## Mn3B2 (P4/mbm)
r2SCAN results
conventional cell volume (10 atoms): 88.50 Å³

## tetragonal TlSe (I4/mcm)
r2SCAN+rVV10 results
conventional cell volume (16 atoms): 452.3 Å³